| crystal | symmetry | functional | result |
|---|---|---|---|
| LuAlF6 | No. 65 | DFT-r2SCAN | volume of the conventional unit cell (Z = 4) 439.4 Å³ |
| Mg6PtAu5 | No. 71 | DFT-r2SCAN | volume of the conventional unit cell 411.6 Å³; number of formula units Z 2 |